With r2SCAN, we obtain for NaMoF6 (Fm-3m) a net moment of 1.00 μB/formula unit.